First-principles data

We ran r²SCAN+U on Ba3Co3O8 [Amm2] and found that its volume of the conventional unit cell (Z = 4) is 799.1 Å³ and its volume per atom is 14.27 Å³.
When tetragonal Be2GeSiAs4 [I-4] is calculated with SCAN0, the unit cell volume is 302.9 Å³ and the number of formula units Z is 2.
When hexagonal NbBr2Cl3 [P6_3/mmc] is calculated with optB86b-vdW, the unit cell volume is 400.2 Å³ and the number of formula units Z is 2.
We ran PET-OMat-S (machine-learned potential) on cubic intermetallic TaAg3 [Pm-3m] and found that its volume of the unit cell is 72.74 Å³ and its number of atoms in the cell is 4.
We ran GGA-PBEsol on orthorhombic Cu2GeS3 [Imm2] and found that its cell volume V is 217.4 Å³ and its number of formula units Z is 2.
When trigonal BiTeI [P3m1] is calculated with vdW-DF3-opt2, the unit-cell volume (3 atoms) is 113.6 Å³.
When hexagonal WB3P5 [P6_3mc] is calculated with r²SCAN, the volume of the conventional unit cell (18 atoms) is 237.4 Å³.
When monoclinic Ba24Cr7O44(SeO4) [Cm] is calculated with r²SCAN, the unit cell volume is 3242 Å³ and the number of formula units Z is 2.
We ran GGA-PBEsol on tetragonal intermetallic La2Li3AlSn4 [P-4m2] and found that its volume of the unit cell (10 atoms) is 225.4 Å³ and its volume per atom is 22.54 Å³.
We ran PET-OMat-S (machine-learned potential) on monoclinic YSc5N6 (yttrium scandium nitride) [C2/m] and found that its conventional cell volume is 289.9 Å³ and its number of atoms in the cell is 24.
We ran r²SCAN on tetragonal Ba16Sr7HgU8O48 [I4/mmm] and found that its unit cell volume is 2824 Å³ and its number of formula units Z is 2.
When RbGe3As3 [Pnma] is calculated with HSE, the unit-cell volume (Z = 4) is 793.2 Å³.
We ran GGA-PBEsol on CsO3Cl [R3m] and found that its unit-cell volume (hexagonal axes) is 289.2 Å³ and its number of atoms in the cell is 15.
We ran r²SCAN+rVV10 on rhombohedral Cs2In2O3 (cesium indium oxide) [R32] and found that its unit cell volume (hexagonal axes) is 456.3 Å³ and its number of formula units Z is 3.
We ran LAK on cubic intermetallic MgAgIn [F-43m] and found that its unit cell volume is 295.4 Å³ and its number of atoms in the cell is 12.
When cubic Ga3Te4 (gallium telluride) [Fd-3m] is calculated with PBE+D3, the conventional cell volume is 1627 Å³, the number of atoms in the cell is 56 and the volume per atom is 29.05 Å³.